DFT results

Mg1.857Mn0.143Si (space group Fm-3m), chemically disordered alloy; DFT (r2SCAN); ΔEf -0.18 eV atom⁻¹
TiIrZnAl (space group F-43m); PET-OMat-S (machine-learned potential); ΔEf -0.67 eV atom⁻¹
InZnCaBa (space group F-43m); PET-OMat-S (machine-learned potential); ΔEf -0.30 eV atom⁻¹
TiZr3Ba4O12 (space group P4/mmm); hybrid DFT (HSE06); ΔEf -3.36 eV atom⁻¹
Mg2ZnO3 (space group Cmc21); DFT-PBEsol; ΔEf -2.31 eV atom⁻¹
Ac2LaCs3Te6 (space group C2/m); r2SCAN+rVV10; ΔEf -1.77 eV atom⁻¹
In2Al3PAs4 (space group Imm2); WC; ΔEf -0.37 eV atom⁻¹
SnMgO3 (space group Cmcm); WC (remark: doubtful: it includes the strain energy of another functional's geometry); ΔEf -2.02 eV atom⁻¹
Pb3GeSe8 (space group P2/m); DFT (LDA) (remark: doubtful: it includes the strain energy of another functional's geometry); ΔEf -0.07 eV atom⁻¹
InNaGeO4 (space group I-4); DFT-PBEsol; ΔEf -1.62 eV atom⁻¹
perovskite CaCsCl3; r2SCAN0; ΔEf -2.66 eV atom⁻¹
NbFe2MgO6 (space group P1); r2SCAN+U; ΔEf -2.40 eV atom⁻¹
CrAuBaTe3 (space group P2_1/m); r2SCAN+rVV10; ΔEf -0.85 eV atom⁻¹
La2Ni2Au3 (space group C2/m); DFT (LDA) (remark: doubtful: it includes the strain energy of another functional's geometry); ΔEf -0.55 eV atom⁻¹
Sn3Hg3Se2Te4 (space group C2/m), C2/m order with 50% unlike pairs; vdW-DF-C09 (remark: doubtful: it includes the strain energy of another functional's geometry); ΔEf -0.26 eV atom⁻¹
PdRh2LaB (space group P4/mmm); DFT (r2SCAN); ΔEf -0.75 eV atom⁻¹